Calculated properties

Calculations on Co2CuFe8NiPd4 [I4/mmm] with EAM (force field) yield a volume of the unit cell (Z = 2) of 401.5 Å³.